Calculated properties

[r2SCAN+rVV10] La₂In₃NpTe₆ (space group #12): volume = 35.9 Å³ per atom
[r²SCAN] Ti₁₀CuSb₅ (space group #97): permittivity at 633 nm (ε1) = -0.12, permittivity at 633 nm (ε2) = 14
[r²SCAN] HfCoP (space group #62): elastic constant (C44) = 145 GPa, elastic constant (C55) = 138 GPa, elastic constant (C66) = 156 GPa
[r²SCAN] Sr2Pd2In (space group C2/c): highest phonon frequency = 164 cm-1, mean phonon frequency = 100 cm-1, Debye temperature of the mean phonon frequency = 192 K, widest phonon gap = 12 cm-1, zero point energy = 18.6 meV/atom, isochoric specific heat at 298 K = 0.243 J/(g K)
[r²SCAN] amorphous ITO (Sn:In = 59:41) (remark: a learned potential made the glass): static dielectric constant = 14.708
[r²SCAN] LaMn₄Ge₆ (space group #8): electrons per atom (filled shells, Ge 4s) = 1.5, band centre from the Fermi level (filled shells, Ge 4s) = -8.61 eV, electrons per atom (filled shells, Ge 4p) = 2.8, band centre from the Fermi level (filled shells, Ge 4p) = -3.06 eV
[r2SCAN+rVV10] Ag3MoTe4 (space group P-43m): formation energy = -0.01 eV per atom
[HSE] BaMgCu2 (space group R-3m): formation energy = -0.08 eV per atom
[AM05] rock-salt CaSe (space group Fm-3m): formation energy = -2.01 eV per atom; vs experiment: formation enthalpy -88 kcal/mol (298 K)
[r²SCAN] Hf3Co2In3 (space group P-62m): log moment slope with log volume = 2.01, hydrostatic bulk modulus = 122 GPa
[r²SCAN] V4GaPb (space group P4/mmm), on the lattice of V4GaGe: reflectance at 589 nm = 52.35 %, refractive index at 589 nm = 3.909, extinction coefficient at 589 nm = 2.953, refractive index at 193 nm = 1.612, extinction coefficient at 193 nm = 2.351
[r2SCAN+rVV10 with HSE06 band edges] CdIn₄As₄S (space group #160), S vacancy (V_S), growth conditions giving the lowest defect formation energy (remark: further charges may be stable): formation energy with Fermi level at valence band top (charge +2) = 1.28 eV, formation energy with Fermi level at valence band top (charge +1) = 1.57 eV, formation energy with Fermi level at valence band top (charge 0) = 1.22 eV
[SCAN+rVV10] Ba₄S₃Se (space group #221): calculated band gap = 2.46 eV
[r2SCAN+rVV10] P63/mmc Be(0001) on P4/nmm SnO(001) (remark: this method failed a lab check: work of separation): work of separation = 0.628 J/m²
[r2SCAN with HSE06 band edges] RbTmP₄O₁₂ (space group #14), N on the O site (N_O), 4e position (0.27, 0.05, 0.6), grown under conditions most conducive to this defect (remark: further charges may be stable): formation energy with Fermi level at valence band top (charge 0) = 2.24 eV, formation energy with Fermi level at valence band top (charge -1) = 4.86 eV
[PBEsol+DMFT] Pt₂FeCo (space group #44): largest lasting moment of a d shell in the paramagnet = 2.635 μB, largest instantaneous moment of a d shell = 2.841 μB